Computed values

Calculations on RbLaS2 [R-3m] with r²SCAN+rVV10 yield a magnitude of the La quadrupole coupling constant of 31.2 MHz, a highest La NQR frequency of 6.68 MHz, an EFG tensor eigenvalue Vzz for S of 0.33 ×10²¹ V/m², an EFG asymmetry parameter η at the S site of 0.00, a magnitude of the S quadrupole coupling constant of 0.552 MHz and a highest S NQR frequency of 0.276 MHz.

Calculations on NaTl2InI6 [R3, rhombohedral] with r²SCAN+rVV10 yield a magnitude of the In quadrupole coupling constant of 6.97 MHz and a highest In NQR frequency of 1.16 MHz.

With r²SCAN+rVV10, we obtain for Cs4Au2HI [Cmcm, orthorhombic] a magnitude of the I quadrupole coupling constant of 46.1 MHz and a highest I NQR frequency of 12.6 MHz.

With r2SCAN, we obtain for GdHfF7 [P2_1, monoclinic] a magnitude of the Hf quadrupole coupling constant of 356 MHz and a highest Hf NQR frequency of 70.5 MHz.